Simulation summary

* BaCo2In9 (space group P6/mmm): r2SCAN meta-GGA average atomic basin volume of barium from Bader analysis 30.8 Å³, average atomic basin volume of cobalt from Bader analysis 15.4 Å³, average atomic basin volume of indium from Bader analysis 24.5 Å³
* Ir₃Nb (space group P6₃/mmc): r2SCAN meta-GGA N(E_F) 0.35 per eV per atom
* CuAu-ordered In₀.₅Ga₀.₅P (space group P-4m2): DFT (PBEsol) formation energy per atom -0.28 eV per atom
* Sb₂Sc₄SeTe (space group P2/m): r2SCAN meta-GGA elastic constant C11 125 GPa, elastic constant C12 37.1 GPa, elastic constant C13 50.5 GPa, elastic constant C22 125 GPa, elastic constant C23 50.9 GPa, elastic constant C33 113 GPa
* monoclinic HfO₂ (space group P2₁/c), sulfur-nitrogen pair (S_O–Nᵢ): HSE06 hybrid DFT (remark: S_O–N_i(-3) may not be converged; S_O–N_i can rearrange into a lower defect; N_i(-3) can rearrange into a lower defect; the host may rearrange around N_i(-3); N_i can rearrange into a lower defect; a level of S_O–N_i may be missing) complex binding energy (positive means attraction) for (S_O-Nᵢ)³⁻ formed from S_O⁰ + Nᵢ³⁻ 0.45 eV
* LiNbO₃ (space group C2/c): r2SCAN meta-GGA m_h at 3° to [001] 2.3 m₀, effective hole mass parallel to b 4.5 m₀, effective mass of holes at 3° to the bc-plane normal 4.9 m₀
* monoclinic Li₂O₃Sn (space group C2/c): r²SCANh theoretical band gap E_g 5.09 eV
* BMoO₃ (space group R-3c): HSE06 hybrid DFT cell volume per atom 10.0 Å³/atom
* C₃H₇N₃O₅ (space group C2/c): r²SCAN+rVV10 electron density-of-states effective mass 10 m₀, N_C (300 K) 8.1e+20 per cm³, energy of the next conduction band above the lowest one 0.00 eV, hole effective mass m_h* 6.3 m₀, effective hole mass for density of states calculations 9.1 m₀, N_v at 300 K 6.9e+20 per cm³
* Bi₃S₈Tl₄Tm (space group R-3m): r²SCAN+rVV10 (remark: 4f levels left out) formation energy relative to the convex hull 1 meV/atom, volumetric mass density 7.37 g/cm³, DFT+SOC formation energy -0.728 eV per atom
* AlCdSSb (space group R3m): G0W0 from r²SCAN theoretical G0W0 band gap 1.30 eV
* CaO (space group Pm-3m), holes: r²SCAN+SOC peak τ-scaled power factor σS²/τ at 300 K 19 ×10¹⁰ W/(m K² s), peak τ-scaled power factor σS²/τ at 600 K 57 ×10¹⁰ W/(m K² s), peak τ-scaled power factor σS²/τ at 900 K 110 ×10¹⁰ W/(m K² s)
* N₉NbSi₂Sr₇ (space group P2₁/m): r2SCAN meta-GGA formation energy relative to the convex hull 0.0 meV/atom, crystal binding energy relative to isolated atoms 5.00 eV per atom, volumetric mass density 4.73 g/cm³
* La2YCoSn (space group P4/mmm): r2SCAN meta-GGA theoretical fundamental gap including spin–orbit effects 0.00 eV
* EuO₂ (space group C2/m): r2SCAN meta-GGA E(VB) − E(VB−1) in the spin channel of the valence-band maximum 0.01 eV
* CaCuSn₂Zn (space group I-4m2): r2SCAN meta-GGA average atomic basin volume of calcium from Bader analysis 15.5 Å³, average atomic basin volume of copper from Bader analysis 18.0 Å³, average atomic basin volume of zinc from Bader analysis 17.8 Å³, average atomic basin volume of tin from Bader analysis 30.0 Å³